Computed values

Within r2SCAN+rVV10, Ba4N2BrCl (R-3m, #166) is found to have an average electron effective mass of 0.57 mₑ.